compound; functional; magnetic moment [μB per formula unit]
cattierite (cobalt disulfide); AM05; 0.5